First-principles data

- Ca2TiPt4Ge3 (P-4m2): r2SCAN avg. Bader charge (Ca) 1.43 e, avg. Bader charge (Ti) 1.46 e, avg. Bader charge (Pt) -1.19 e, avg. Bader charge (Ge) 0.14 e
- AsIrSr (I4₁md): r2SCAN avg. Bader charge (Sr) 1.42 e, avg. Bader charge (Ir) -0.95 e, avg. Bader charge (As) -0.47 e
- ordered NiGa₀.₂Al₀.₈ (P4/mmm): r2SCAN avg. Bader charge (Ni) -1.56 e, avg. Bader charge (Ga) 0.28 e, avg. Bader charge (Al) 1.88 e
- CeNaPo₂ (R-3m): r2SCAN+rVV10 avg. Bader charge (Na) 0.85 e, avg. Bader charge (Ce) 1.64 e, avg. Bader charge (Po) -1.24 e
- GaMgNi (Imma): r2SCAN avg. Bader charge (Mg) 1.58 e, avg. Bader charge (Ni) -0.96 e, avg. Bader charge (Ga) -0.62 e
- Ga₃GeRu₄ (Pmmm): r2SCAN avg. Bader charge (Ru) -0.53 e, avg. Bader charge (Ga) 0.58 e, avg. Bader charge (Ge) 0.39 e
- Na2Os2O7 (Imma): r2SCAN avg. Bader charge (Na) 0.90 e, avg. Bader charge (Os) 2.62 e, avg. Bader charge (O) -1.01 e
- CoGaSc (C2/m): r2SCAN avg. Bader charge (Sc) 1.55 e, avg. Bader charge (Co) -0.94 e, avg. Bader charge (Ga) -0.62 e
- CsCrSe3 (P-1): r2SCAN+rVV10 avg. Bader charge (Cs) 0.80 e, avg. Bader charge (Cr) 1.23 e, avg. Bader charge (Se) -0.68 e
- C₂₆H₃₂N₄NiO₄P₂S₄ (P-1): r2SCAN+rVV10 avg. Bader charge (N) -1.32 e, avg. Bader charge (H) 0.11 e, avg. Bader charge (Ni) 1.03 e, avg. Bader charge (C) 0.16 e, avg. Bader charge (P) 2.64 e, avg. Bader charge (O) -1.26 e
- BaCuLaSi₃ (Fmmm): r2SCAN avg. Bader charge (Ba) 1.18 e, avg. Bader charge (La) 1.50 e, avg. Bader charge (Cu) -0.53 e, avg. Bader charge (Si) -0.72 e
- O₁₂Pu₃SrTl₂ (P-1): r2SCAN+U avg. Bader charge (Tl) 0.86 e, avg. Bader charge (Sr) 1.69 e, avg. Bader charge (Pu) 2.76 e, avg. Bader charge (O) -0.97 e